{"compound": "LiTlTe", "space_group": "F-43m", "method": "r2SCAN+rVV10", "unit cell volume (12 atoms) [Å³]": 330.5, "volume per atom [Å³]": 27.54}
{"compound": "Cs2Rb2KCuBi2", "space_group": "R-3m", "method": "DFT-r2SCAN", "unit cell volume (hexagonal axes, Z = 3) [Å³]": 1035}
{"compound": "CrMnFeGe", "space_group": "F-43m", "method": "DFT-r2SCAN", "volume of the conventional unit cell [Å³]": 202.1, "number of atoms in the cell": 16}
{"compound": "ScCo2Sn2", "space_group": "Pmmn", "method": "DFT-r2SCAN", "unit cell volume [Å³]": 176.1, "number of atoms in the cell": 10, "volume per atom [Å³]": 17.61}
{"compound": "RbFeO4(CO)2", "space_group": "P-421m", "method": "DFT-r2SCAN", "conventional cell volume (Z = 2) [Å³]": 370.2, "volume per atom [Å³]": 18.51}
{"compound": "BaSnSeO6", "space_group": "P312", "method": "SevenNet-0+D3(BJ) (machine-learned potential)", "unit-cell volume (9 atoms) [Å³]": 136.8}
{"compound": "GeSe", "space_group": "P63/mmc", "method": "DFT-r2SCAN", "cell volume [Å³]": 90.97, "number of atoms in the cell": 4, "volume per atom [Å³]": 22.74}
{"compound": "cubic SrF2", "space_group": "Fm-3m", "method": "DFT-PBEsol", "cell volume [Å³]": 191.9, "number of atoms in the cell": 12}
{"compound": "MgAgInAl", "space_group": "Cm", "method": "DFT-PBEsol", "unit cell volume (Z = 2) [Å³]": 165.4}
{"compound": "AgHg2AlO4", "space_group": "I-42m", "method": "PET-OMat-S (machine-learned potential)", "volume of the unit cell [Å³]": 250.5, "number of formula units Z": 2, "volume per atom [Å³]": 15.66}
{"compound": "ilmenite (FeTiO3)", "method": "DFT-r2SCAN", "unit cell volume (hexagonal axes, Z = 6) [Å³]": 307.8}
{"compound": "PrOs2B2", "space_group": "Fddd", "method": "DFT-r2SCAN", "volume of the unit cell (Z = 8) [Å³]": 608.0}
{"compound": "PdTe2", "space_group": "P-3m1", "method": "DFT-PBEsol", "cell volume (Z = 1) [Å³]": 71.73, "volume per atom [Å³]": 23.91}
{"compound": "CsZnTlH4", "space_group": "I4mm", "method": "DFT-HSE06", "unit-cell volume (14 atoms) [Å³]": 247.4, "volume per atom [Å³]": 17.67}
{"compound": "BaCuSF", "space_group": "P4/nmm", "method": "r2SCAN+D4", "unit cell volume [Å³]": 150.2, "number of atoms in the cell": 8, "volume per atom [Å³]": 18.78}
{"compound": "Ga4P3Bi", "space_group": "I-42m", "method": "DFT-HSE06", "cell volume V [Å³]": 363.2, "number of atoms in the cell": 16}
{"compound": "KPF6", "space_group": "R-3", "method": "r2SCAN+rVV10", "volume of the conventional unit cell (hexagonal axes) [Å³]": 297.1, "number of atoms in the cell": 24, "volume per atom [Å³]": 12.38}
{"compound": "CSi2", "space_group": "Imma", "method": "PET-OMat-S (machine-learned potential)", "conventional cell volume (12 atoms) [Å³]": 150.3}
{"compound": "Tb3InS", "space_group": "Pnma", "method": "r2SCAN+rVV10", "cell volume V [Å³]": 529.8, "number of formula units Z": 4}
{"compound": "CrTa3N6", "space_group": "Ia-3", "method": "DFT-r2SCAN", "volume of the conventional unit cell (Z = 8) [Å³]": 900.8}
{"compound": "LuBiV2O8", "space_group": "I-4", "method": "DFT-PBEsol", "volume of the conventional unit cell (24 atoms) [Å³]": 285.1, "volume per atom [Å³]": 11.88}
{"compound": "HfNb", "space_group": "P21/m", "method": "PET-OMat-S (machine-learned potential)", "unit cell volume [Å³]": 80.92, "number of atoms in the cell": 4}
{"compound": "KAgV2Te2O12", "space_group": "Cc", "method": "r2SCAN+U", "conventional cell volume (Z = 4) [Å³]": 1002}
{"compound": "cubic SrSnO3", "space_group": "Pm-3m", "method": "DFT-PBE", "cell volume V [Å³]": 69.33, "number of atoms in the cell": 5, "volume per atom [Å³]": 13.87}